First-principles data

According to HSE, interstitial Au in amorphous TiO2 (remark: this method missed its lab check; a learned potential made the glass; only 2 of 6 sites gave a value) has a standard deviation of the vertical -1 → 0 trap level above the valence band edge, taken over sites of 0.13 eV. At the PBEsol+U level, clinopyroxene CaMnSi2O6 shows a highest polar longitudinal optical phonon frequency of 1099 cm-1. At the WC level, BaSrSH2 (space group No. 12) shows a calculated energy band gap of 1.96 eV. At the MACE-MPA-0 (machine-learned potential) level, LaPd6Bi (space group No. 123) shows a second-order elastic constant C44 of 42.06 GPa, a Poisson's ratio (Voigt–Reuss–Hill average) of 0.359, a longitudinal sound velocity vl (polycrystalline) of 3.874 km/s, a S-wave velocity of the polycrystalline material of 1.817 km/s and a Debye characteristic temperature from elastic data of 230.6 K. At the r²SCAN with HSE06 band edges level, a N(S) center in BiRhS (space group No. 198) (Δμ at the growth limit of lowest defect ΔHf) shows a defect formation energy at mid-gap of 3.58 eV. At the GGA-PBEsol level, Ca2Ir3As4 (space group No. 99) (+1.5% uniaxial deformation along [001], cell otherwise fixed) (remark: doubtful) shows an electronic DOS in a window of about ±0.2 eV centered on the Fermi energy of 0.411 states/eV per atom. At the r²SCAN+U level, CdNp2F11 (space group No. 72) shows a product of resistivity and electron mean free path along the least favourable axis of 538 ×10⁻¹⁶ Ω m² and a degree of transport spin polarisation of 100 %. At the HSE level, InAl4P2As3(100) surface (space group No. 44) (4.0 Å thin film) shows a VBM depth below vacuum of 5.63 eV. According to AM05, Hf3Se(100) surface (space group No. 82) (10.8 Å thin film) has an electronic DOS in a window of about ±0.2 eV centered on the Fermi energy of 0.888 states/eV per atom. According to HSE, BaGd2CrO5 (space group Immm) has a size of the largest magnetic moment inside any gadolinium atomic sphere of 6.93 Bohr magnetons and a size of the largest magnetic moment inside any chromium atomic sphere of 2.30 Bohr magnetons. At the r²SCAN level, Ba3AgPdO6 (space group R-3c) shows a Curie temperature of 42 K, a mean-field critical temperature of 98 K, a Curie–Weiss temperature of 98 K and a spin wave (SW) bandwidth WSW of 106 meV. At the PET-MAD-S 1.6 (machine-learned potential) level, Ag4AuSn (space group C2) shows a min. optical phonon freq. at Γ (imag. as negative) of 55.89 cm-1. At the r²SCAN level, Dy3CoGaSe7 (space group P63) shows a me*[001] of 2.5 m_0. According to r²SCAN, V4WRu5 (space group No. 123) has a bulk modulus of 272 GPa. According to GGA-PBEsol, Mo3Ru4Al (space group No. 65) (same cell size and shape as Ta3Ru4Al) has an electronic DOS in a window of about ±0.2 eV centered on the Fermi energy of 1.032 states/eV per atom. At the r²SCAN level, 193Ir Mössbauer spectroscopy of CaIr12B6 (space group No. 166) shows a mean isomer shift δ with respect to metallic iridium of -0.33 mm/s. At the r²SCAN+rVV10 with HSE06 band edges level, a C(Sb) center in Ca2AuSb (space group No. 225) (Δμ at the growth limit of lowest defect ΔHf) shows a defect formation energy at mid-gap of 3.56 eV. According to r²SCAN+rVV10 shifted to the HSE06 gap, C21H14N4 (space group P-1) has a n(0) of 1.74, an ε_inf of 3.03, a real part of the complex refractive index at 589 nm of 1.78, a birefringence in the long-wavelength limit of 0.252, a Δn at 589 nm of 0.295 and an Abbe's number of 24. At the r²SCAN+rVV10 level, HZO (10-2) (P2_1) [ferroelectric hafnia (210)] on a ScAl3N4 (010) (Cm) [wurtzite (11-20)] substrate shows a work of separation per unit area of 2.04 J m-2, a shortest nearest-neighbor distance across the interface of 1.80 Å and a dipole-induced potential shift at the interface of 0.225 eV. According to r²SCAN, AgV2O6 (space group No. 2) (600 K) has a lattice thermal conductivity along the a axis within a single 100 nm grain of 3.6 W/mK, a lattice thermal conductivity along the b axis within a single 100 nm grain of 2.6 W/mK and a single-grain lattice thermal conductivity κl (c axis, 100 nm grain) of 2.4 W/mK. According to r²SCAN+rVV10, RbNaZrS3 (space group No. 15) has a ρ_calc of 3.05 g/cm^3, an energy above the convex hull of competing phases of 34 meV atom⁻¹ and a cohesive energy of 4.56 eV atom⁻¹. At the r²SCAN+rVV10 level, Mg2CdSe3 (space group No. 9) shows a main component Vzz of the EFG tensor at Cd of 0.38 ×10²¹ V/m² and an EFG asymmetry (Cd) of 0.31. According to HSE, Rb2CrMoN4 (space group No. 146) has a calculated smallest direct gap of 1.54 eV. According to HSE06 + spin-orbit coupling, holes in BaAg2SiSeS3 (space group No. 1) has a maximum power factor divided by relaxation time at 300 K of 2.8 ×10¹⁰ W/(m K² s), a maximum power factor divided by relaxation time at 600 K of 7.6 ×10¹⁰ W/(m K² s) and a maximum power factor divided by relaxation time at 900 K of 14 ×10¹⁰ W/(m K² s).